First-principles data

VBF₅ (space group C2/c)
functional: r2SCAN+U
magnetic moment: 0.00 μB per atom

Ga₂Ti (space group I4₁/amd), (116) surface, Ga2Ti-terminated, with Ga2Ti beneath
functional: r2SCAN
work function: 4.43 eV

cobalt monoboride (210) (Pnma)/calcium stannate (010) (Pnma) junction
functional: r2SCAN+rVV10
shortest distance across: 1.45 Å
interface dipole: 0.623 eV

hafnium dodecaboride (100) (Fm3̄m)/IrGe(001) (Pnma) junction
functional: r2SCAN+rVV10
work of separation: 2.95 J/m²
shortest distance across: 2.11 Å
contact potential: -0.626 eV

Y4Cu3Zn (space group Pmmm)
functional: r2SCAN
reflectance (450 nm): 37 %
reflectance (550 nm): 40 %
reflectance (633 nm): 44 %
reflectance (650 nm): 46 %

CuCaTl₂Cl₆ (space group P4/mmm)
functional: r2SCAN+rVV10
theoretical band gap: 0.00 eV

Cs2CmF6 (space group P-3m1)
functional: r2SCAN shifted to the HSE06 gap
refractive index at long wavelengths: 1.56
electronic permittivity: 2.44
refractive index at 589 nm: 1.58
birefringence at long wavelengths: 0.033
birefringence at 589 nm: 0.036
onset of direct absorption at 1 per μm: 3.48 eV

Y3NbRu4 (space group P4/mmm)
functional: LDA
volume: 17.6 Å³ per atom

Mo₂Te₃Se (space group P3m1)
functional: HSE06
theoretical band gap: 0.99 eV

α-MoB-type tungsten monoboride (110) with a tungsten(110) overlayer
functional: r2SCAN+rVV10
work of separation: 4.80 J/m²
work of adhesion (at most twice the metal's surface energy): 4.80 J/m²
contact angle: 77 degrees
spacing: 1.76 Å

Fe₂LiKCs₄F₁₂ (space group R3̄m)
functional: r2SCAN+U
mean Bader basin volume (Cs): 34.3 Å³
mean Bader basin volume (K): 17.8 Å³
mean Bader basin volume (Li): 2.9 Å³
mean Bader basin volume (Fe): 7.2 Å³
mean Bader basin volume (F): 15.5 Å³

MgCa₄Se₅ (space group R3̄m)
functional: r2SCAN+rVV10
volume: 24.6 Å³ per atom

SbO₅S (space group P1̄), (001) surface, terminated by a half-occupied layer of Sb, with O beneath, from the bulk band edges
functional: HSE06
surface electron affinity: 4.31 eV

Pd2Au5In (space group Pbam)
functional: r2SCAN
field gradient Vzz (Pd): -3.44 ×10²¹ V/m²
field gradient's asymmetry (Pd): 0.07
quadrupole coupling size (Pd): 54.8 MHz
highest NQR line (Pd): 16.4 MHz
field gradient Vzz (In): 6.53 ×10²¹ V/m²
field gradient's asymmetry (In): 0.12

Cd5STe4 (space group R3m), -1.6% uniaxial strain along [1-100]
functional: PBEsol
lowest optical phonon at the zone centre (negative if imaginary): 20.34 cm⁻¹

Ce₂KI₆ (space group P3̄1m)
functional: r2SCAN+U
electron effective mass: 26.00 electron masses